Compound & Space group & Theory & Remark & Result \\
\hline
L21 Fe$_{2}$TiSb & - & DFT (r2SCAN) & - & conventional cell volume 223.0 Å³; number of atoms in the cell 16 \\
tetragonal Mn3 Pt2 & I4/mmm & DFT (PBE) & - & conventional cell volume 142.5 Å³; number of atoms in the cell 10 \\
orthorhombic O4 Ru1 Ta1 & Cmmm & CHGNet 0.3.0 (machine-learned potential) & - & conventional cell volume 139.2 Å³; number of atoms in the cell 12 \\
orthorhombic Fe1 La1 & Cmcm & DFT (PBEsol) & doubtful: it relaxed to a cell whose proportions differ from the given one's by over 8% & conventional cell volume 177.1 Å³; number of formula units Z 4 \\
trigonal Mo1 N1 Sc1 Sn1 & P$\bar{3}$m1 & r2SCAN-L & - & conventional cell volume (Z = 2) 127.6 Å³ \\
tetragonal Ge1 Hf2 & I4/mcm & hybrid DFT (HSE06) & - & conventional cell volume (12 atoms) 232.0 Å³ \\
monoclinic Ag1 Br4 Rb1 Sn1 & P2$_{1}$/m & r2SCAN+rVV10 & - & conventional cell volume (14 atoms) 449.4 Å³ \\
tetragonal O6 Sc1 Sr2 Ta1 & I4/m & DFT (PBEsol) & - & conventional cell volume (20 atoms) 258.3 Å³ \\
tetragonal ordered Sc$_{0.5}$Al$_{0.5}$N & P4/mmm & DFT (r2SCAN) & - & conventional cell volume 40.20 Å³; number of atoms in the cell 4 \\
rhombohedral ordered Mg$_{0.5}$Hg$_{0.5}$S & R$\bar{3}$m & DFT (LDA) & - & conventional cell volume (hexagonal axes) 263.0 Å³; number of atoms in the cell 12 \\
trigonal cesium hexachloroplumbate(IV) (Cs$_{2}$PbCl$_{6}$) & P$\bar{3}$m1 & optB86b-vdW & - & conventional cell volume 277.9 Å³; number of atoms in the cell 9 \\
tetragonal Cd5 Cu1 & P4/mmm & DFT (PBEsol) & - & conventional cell volume 114.1 Å³; number of atoms in the cell 6; volume per atom 19.01 Å³ \\
monoclinic Br2 Cl4 Cs2 Ti1 & C2/m & DFT (r2SCAN) & - & conventional cell volume 570.8 Å³; number of formula units Z 2; volume per atom 31.71 Å³ \\
tetragonal Hf1 Mn2 Zn3 & P4/mmm & hybrid DFT (HSE06) & - & conventional cell volume (Z = 1) 98.36 Å³; volume per atom 16.39 Å³ \\
GeSb2S2Te2 & R3m & rVV10 & - & conventional cell volume (hexagonal axes) 583.2 Å³; number of atoms in the cell 21 \\
wurtzite gallium phosphide & P6$_{3}$mc & DFT (LDA) & - & conventional cell volume 78.81 Å³; number of atoms in the cell 4 \\
HgV2P4O14 & P-1 & DFT (r2SCAN) & - & conventional cell volume (Z = 1) 258.2 Å³ \\
trigonal Br6 K1 Li1 Os1 & P$\bar{3}$1c & r2SCAN+rVV10 & - & conventional cell volume (18 atoms) 545.4 Å³; volume per atom 30.30 Å³ \\
tetragonal Ir1 Nb2 Si2 & P4/mbm & r2SCAN+SOC & - & conventional cell volume (10 atoms) 151.0 Å³; volume per atom 15.10 Å³ \\
rhombohedral Hf1 Sb2 Sr1 & R$\bar{3}$m & r2SCAN+rVV10 & - & conventional cell volume (hexagonal axes) 355.8 Å³; number of formula units Z 3 \\
Al2BiSbTe4 & P2/m & DFT (PBEsol) & - & conventional cell volume (Z = 1) 217.1 Å³; volume per atom 27.14 Å³ \\
monoclinic Al2 Ge1 S2 Si1 & P2$_{1}$/m & hybrid DFT (HSE06) & - & conventional cell volume 280.6 Å³; number of formula units Z 2; volume per atom 23.38 Å³ \\
orthorhombic Al1 In1 N1 Sb1 & Pmm2 & DFT (PBE) & - & conventional cell volume 85.63 Å³; number of formula units Z 1 \\
hexagonal Cd2 Cs1 Sb3 Zn2 & P6$_{3}$/mmc & r2SCAN+rVV10 & - & conventional cell volume 490.1 Å³; number of atoms in the cell 16 \\
cubic Al1 Ir7 & Fm$\bar{3}$m & DFT (r2SCAN) & - & conventional cell volume (32 atoms) 451.5 Å³ \\
monoclinic S4 Sn1 W1 & Cm & rVV10 & - & conventional cell volume 262.8 Å³; number of formula units Z 2 \\
tetragonal Cu1 Mo1 & P4/mmm & DFT (PBEsol) & - & conventional cell volume 26.68 Å³; number of formula units Z 1; volume per atom 13.34 Å³ \\
monoclinic iodine pentoxide (I$_{2}$O$_{5}$) & P2$_{1}$/c & r2SCAN+rVV10 & - & conventional cell volume (28 atoms) 418.6 Å³ \\
M'-type lutetium tantalate & - & DFT (PBEsol) & - & conventional cell volume 141.6 Å³; number of formula units Z 2; volume per atom 11.80 Å³ \\
NbAu2 & P6/mmm & WC & - & conventional cell volume 51.04 Å³; number of formula units Z 1; volume per atom 17.01 Å³ \\
ZrNbSiN & R3m & DFT (r2SCAN) & - & conventional cell volume (hexagonal axes, 12 atoms) 177.1 Å³ \\
La2N3 & P-3m1 & PET-OMat-S (machine-learned potential) & - & conventional cell volume 87.36 Å³; number of atoms in the cell 5; volume per atom 17.47 Å³ \\